{"compound": "AgAlSiTe4", "space_group": "I-4, tetragonal", "method": "TASK", "computed excess of the least direct gap over the band gap in TASK [eV]": 0.42}